Calculated properties

DFT (r2SCAN) run on La2AgS4 [P21/c] finished: NN S–S separation = 2.09 Å, nearest-neighbour Ag–S distance = 2.44 Å, nearest-neighbour La–S distance = 2.88 Å